Computed values

H2 I1 Rb1 Se1 (Pmma) by r²SCAN+rVV10 -> E_above_hull 35 meV/atom, cohesion energy 2.59 eV/atom, volumetric mass density 3.12 g/cc, heat of formation with spin-orbit effects included -0.651 eV/atom